First-principles data

We ran r²SCAN+rVV10 on Ta₂O₅-Al₂O₃-ZrO₂ glass (molar ratio 67.3:14.5:18.2) (remark: a learned potential made the glass; this method failed its lab check; its conductivities tend to be low) and found that its Allen-Feldman thermal conductivity at 600 K is 0.828 W m⁻¹ K⁻¹.

We ran r²SCAN+rVV10 on amorphous Si60Mg40 oxide (remark: a learned potential made the glass; this method failed its lab check; its conductivities tend to be low) and found that its Allen-Feldman thermal conductivity at 600 K is 1.22 W m⁻¹ K⁻¹.

We ran r²SCAN+rVV10 on SiO₂-La₂O₃-P₂O₅ glass (molar ratio 66.7:26:7.3) (remark: a learned potential made the glass; this method failed its lab check; its conductivities tend to be low) and found that its Allen-Feldman thermal conductivity at 600 K is 0.681 W m⁻¹ K⁻¹.

We ran r²SCAN+rVV10 on amorphous Al36Ge30Zr19La15 oxide (remark: a learned potential made the glass; this method failed its lab check; its conductivities tend to be low) and found that its Allen-Feldman thermal conductivity at 600 K is 1.00 W m⁻¹ K⁻¹.

When SnO₂-WO₃-In₂O₃ glass (molar ratio 79.8:13.8:6.4) is calculated with r²SCAN+rVV10 (remark: a learned potential made the glass; this method failed its lab check; its conductivities tend to be low), the Allen-Feldman thermal conductivity at 600 K is 0.849 W m⁻¹ K⁻¹.

When amorphous Si68H20N12 at 2.154 g/cm³ is calculated with r²SCAN+rVV10 (remark: a learned potential made the glass; this method failed its lab check; its conductivities tend to be low), the Allen-Feldman thermal conductivity at 600 K is 0.665 W m⁻¹ K⁻¹.

When In₂O₃/SnO₂-doped ZnO glass (9.3 mol% In₂O₃ and 8.7 mol% SnO₂) is calculated with r²SCAN+rVV10 (remark: a learned potential made the glass; this method failed its lab check; its conductivities tend to be low), the Allen-Feldman thermal conductivity at 100 K is 0.473 W m⁻¹ K⁻¹, the Allen-Feldman thermal conductivity at 150 K is 0.606 W m⁻¹ K⁻¹, the Allen-Feldman thermal conductivity at 200 K is 0.694 W m⁻¹ K⁻¹, the Allen-Feldman thermal conductivity at 250 K is 0.753 W m⁻¹ K⁻¹, the Allen-Feldman thermal conductivity at 400 K is 0.841 W m⁻¹ K⁻¹ and the Allen-Feldman thermal conductivity at 500 K is 0.866 W m⁻¹ K⁻¹.

We ran r²SCAN+rVV10 on SiO₂-MgO glass (molar ratio 59:41) (remark: a learned potential made the glass; this method failed its lab check; its conductivities tend to be low) and found that its Allen-Feldman thermal conductivity at 600 K is 1.21 W m⁻¹ K⁻¹.

We ran r²SCAN+rVV10 on ZrO₂/GeO₂-doped SnO₂ glass (14 mol% ZrO₂ and 6 mol% GeO₂) (remark: a learned potential made the glass; this method failed its lab check; its conductivities tend to be low) and found that its Allen-Feldman thermal conductivity at 600 K is 0.970 W m⁻¹ K⁻¹.

We ran r²SCAN+rVV10 on amorphous Si70P16Ca14 oxide (remark: a learned potential made the glass; the cells have voids; this method failed its lab check; its conductivities tend to be low) and found that its Allen-Feldman thermal conductivity at 100 K is 0.425 W m⁻¹ K⁻¹, its Allen-Feldman thermal conductivity at 150 K is 0.581 W m⁻¹ K⁻¹, its Allen-Feldman thermal conductivity at 200 K is 0.689 W m⁻¹ K⁻¹, its Allen-Feldman thermal conductivity at 250 K is 0.766 W m⁻¹ K⁻¹, its Allen-Feldman thermal conductivity at 400 K is 0.904 W m⁻¹ K⁻¹ and its Allen-Feldman thermal conductivity at 500 K is 0.955 W m⁻¹ K⁻¹.

When amorphous Hf35Ti35Zr30 oxide is calculated with r²SCAN+rVV10 (remark: a learned potential made the glass; this method failed its lab check; its conductivities tend to be low), the Allen-Feldman thermal conductivity at 100 K is 0.421 W m⁻¹ K⁻¹, the Allen-Feldman thermal conductivity at 150 K is 0.607 W m⁻¹ K⁻¹, the Allen-Feldman thermal conductivity at 200 K is 0.747 W m⁻¹ K⁻¹, the Allen-Feldman thermal conductivity at 250 K is 0.849 W m⁻¹ K⁻¹, the Allen-Feldman thermal conductivity at 400 K is 1.02 W m⁻¹ K⁻¹ and the Allen-Feldman thermal conductivity at 500 K is 1.07 W m⁻¹ K⁻¹.

When amorphous C92H8 at 3.156 g/cm³ is calculated with r²SCAN+rVV10 (remark: a learned potential made the glass; the glass is under strong stress; this method failed its lab check; its conductivities tend to be low), the Allen-Feldman thermal conductivity at 100 K is 0.449 W m⁻¹ K⁻¹, the Allen-Feldman thermal conductivity at 150 K is 0.916 W m⁻¹ K⁻¹, the Allen-Feldman thermal conductivity at 200 K is 1.42 W m⁻¹ K⁻¹, the Allen-Feldman thermal conductivity at 250 K is 1.89 W m⁻¹ K⁻¹, the Allen-Feldman thermal conductivity at 400 K is 2.97 W m⁻¹ K⁻¹ and the Allen-Feldman thermal conductivity at 500 K is 3.42 W m⁻¹ K⁻¹.